Calculated properties

According to r2SCAN, ordered ScRhGa1.5Al0.5 (Cm) has a worst-axis resistivity scaling figure of merit ρ0 × λ of 13.5 ×10⁻¹⁶ Ω m².

At the HSE06 level, B8 barium oxide shows a computed band gap Eg of 3.8 eV. Experimentally, BaO (Fm-3m) has a band gap of 4.2 eV (single crystal).

At the r2SCAN level, Ca2Pt4Ga3 (Cmce) shows an average Bader charge of Ca of 1.41 e, an average Bader charge of Pt of -1.11 e and an average Bader charge of Ga of 0.54 e.

At the r2SCAN level, TiAgIn (F-43m) shows an average volume per atom of 21 Å³/atom.

At the r2SCAN+rVV10 with HSE06 band edges level, Fm-3m SnTe(111) on R-3m NaHoS2(0001) (remark: 4f levels left out) shows a band offset VBM(SnTe) − VBM(NaHoS2) of 2.29 eV and a band offset CBM(SnTe) − CBM(NaHoS2) of -0.564 eV.

According to r2SCAN, V_{Ga}^0 in Ga2GeO5 (Pnnm) (Wyckoff site 4g, x = 0.13, y = 0.36, z = 0, gallium-rich environment) has an unrelaxed defect formation energy of 11.39 eV and a change in net magnetisation of 1 Bohr magnetons.

At the r2SCAN level, ordered CaZr0.5Ti0.5SiO5 (P-1) shows a highest polar LO phonon frequency of 1029 1/cm.

According to r2SCAN, ordered Sr0.5Ca0.5PdGa (P-3m1) has a real dielectric function ε1(633 nm) of -11 and an optical dielectric constant (imaginary part, 633 nm) of 5.9.

At the r2SCAN level, α-Al2O3 (R-3c) shows an elongation of the Wulff polyhedron of 1, a Wulff shape flatness of 1.04, a fractional area of the dominant set of symmetry-equivalent faces on the Wulff polyhedron of 43 %, a Wulff-averaged surface energy of 1.99 J/m2, a 5 nm particle formation energy of -3.174 eV/atom and a sphericity Ψ of the equilibrium particle shape of 0.94. In experiments on it, the mean surface energy is 1 J/m² (from equilibrium with liquid nickel, sessile drop).

At the r2SCAN level, the (001) surface of Ca4MgRh (C2/c) (ending in Rh (out of MgRh) over Ca) shows a WF of 2.9 eV.

According to r2SCAN, Zr5Al11 (P4mm) has a 4d orbital population per Zr atom (occupied states) of 3.4, a centre of gravity of the occupied Zr 4d states with respect to the Fermi energy of -2.16 eV, a 3p orbital population per Al atom (occupied states) of 2.1 and a centre of gravity of the occupied Al 3p states with respect to the Fermi energy of -3.48 eV.

According to HSE06 with spin–orbit coupling, the InxGa1−xSb (x = 0.1875)/AlAs1−xSbx (x = 0.625) heterojunction, strained to GaSb (001) has a band offset CBM(AlAs0.375Sb0.625) − CBM(In0.1875Ga0.8125Sb) of 0.278 eV, a band offset VBM(In0.1875Ga0.8125Sb) − VBM(AlAs0.375Sb0.625) of 0.623 eV, a computed energy gap of In0.1875Ga0.8125Sb of 0.425 eV and a computed energy gap of AlAs0.375Sb0.625 of 1.326 eV.

At the optB88-vdW level, a MgScGa(10-10) slab (P63/mmc) (film 16.4 angstroms in thickness) shows a density of electronic states g(E) within roughly 0.2 eV on either side of the Fermi level of 0.696 states/eV per atom.

At the r2SCAN level, SrGa2Si2 (P-3m1) shows an ε″ (interband, 3 eV) of 24 and an ε″ (interband, 5 eV) of 9.7.

According to r2SCAN+rVV10, C2H4NaO6P (P2/c) has a 1s orbital population per H atom (occupied states) of 0.5, an occupied H 1s band centre relative to the VBM of -5.45 eV, a 2p orbital population per C atom (occupied states) of 2.2, an occupied C 2p band centre relative to the VBM of -5.10 eV, a 3p orbital population per P atom (occupied states) of 1.1 and an occupied P 3p band centre relative to the VBM of -4.83 eV.

At the r2SCAN level, Cs2LiNd(BO3)2 (Pbcm) shows a high-frequency dielectric constant of 2.98, a lattice contribution to the permittivity ε_latt of 6.97, a refractive index of 1.73, a linear birefringence of 0.009, a sub-bandgap reflectance of 0.071 and an electronic polarizability αe of 17.7 Å³ per formula unit.